Simulation summary

Bi2SeS2 (Immm, no. 71) was studied in r2SCAN+rVV10, where its first-neighbor distance r(Bi–S) equals 2.80 Å and its first-neighbor distance r(Bi–Se) equals 2.92 Å.
La3Rh2In3Ge (P-62m, no. 189) was studied in r2SCAN, where its first-neighbor distance r(In–Ge) equals 2.91 Å, its first-neighbor distance r(Rh–In) equals 2.91 Å and its first-neighbor distance r(La–Rh) equals 3.14 Å.
Within r2SCAN, Ca3Mg (P4/mmm, no. 123) is found to have a first-neighbor distance r(Ca–Mg) of 3.43 Å and a Ca–Ca nearest-neighbor distance of 3.94 Å.
Within r2SCAN+rVV10, LiCdIn2Cl5 (Cmc21, no. 36) is found to have a first-neighbor distance r(Li–Cl) of 2.31 Å, a first-neighbor distance r(Cd–Cl) of 2.61 Å and a first-neighbor distance r(In–Cl) of 2.99 Å.
CsCe2US8 (P-1) was studied in r2SCAN+rVV10, where its S–S nearest-neighbor distance equals 2.07 Å, its first-neighbor distance r(U–S) equals 2.56 Å, its first-neighbor distance r(Ce–S) equals 2.67 Å and its first-neighbor distance r(Cs–S) equals 3.50 Å.
Within r2SCAN, LiZrCoSn (F-43m) is found to have a first-neighbor distance r(Li–Sn) of 2.71 Å and a first-neighbor distance r(Zr–Co) of 2.71 Å.
Pt2SnS3 (P-3m1, no. 164) was studied in r2SCAN, where its first-neighbor distance r(Pt–S) equals 2.37 Å and its first-neighbor distance r(Pt–Sn) equals 2.83 Å.
Within r2SCAN, Ti2Fe2CoRhAl2 (P-4m2, no. 115) is found to have a first-neighbor distance r(Ti–Co) of 2.51 Å, a first-neighbor distance r(Ti–Fe) of 2.51 Å, a first-neighbor distance r(Fe–Al) of 2.52 Å and a first-neighbor distance r(Rh–Al) of 2.54 Å.
Within r2SCAN+rVV10, CePuH2Cl4 (P-6m2, no. 187) is found to have a first-neighbor distance r(Ce–H) of 2.26 Å, a first-neighbor distance r(Pu–H) of 2.26 Å, a first-neighbor distance r(Pu–Cl) of 2.86 Å and a first-neighbor distance r(Ce–Cl) of 2.89 Å.
ScCo2Al (Fm-3m) was studied in r2SCAN, where its first-neighbor distance r(Co–Al) equals 2.58 Å and its first-neighbor distance r(Sc–Co) equals 2.58 Å.
Within r2SCAN, Pd7Sn3 (C2/m, no. 12) is found to have a first-neighbor distance r(Pd–Sn) of 2.67 Å.
Ra2Ag3CuSn2S8 (P1) was studied in r2SCAN+rVV10, where its first-neighbor distance r(Cu–S) equals 2.20 Å, its first-neighbor distance r(Sn–S) equals 2.40 Å, its first-neighbor distance r(Ag–S) equals 2.44 Å and its first-neighbor distance r(Ra–S) equals 3.29 Å.
LiPuO2 (P21/c, no. 14) was studied in r2SCAN, where its first-neighbor distance r(Li–O) equals 1.86 Å and its first-neighbor distance r(Pu–O) equals 2.29 Å.
Cs3Pu2Br9 (P-3m1, no. 164) was studied in r2SCAN+U, where its first-neighbor distance r(Pu–Br) equals 2.78 Å and its first-neighbor distance r(Cs–Br) equals 3.92 Å.
Within r2SCAN+rVV10, C12H18N4O6 (P21/c, no. 14) is found to have a first-neighbor distance r(H–O) of 0.99 Å, a first-neighbor distance r(C–H) of 1.08 Å, a first-neighbor distance r(C–O) of 1.22 Å and a first-neighbor distance r(C–N) of 1.29 Å.
Hf2MoIr (P4/mmm, no. 123) was studied in r2SCAN, where its first-neighbor distance r(Hf–Ir) equals 2.83 Å and its first-neighbor distance r(Hf–Mo) equals 2.83 Å.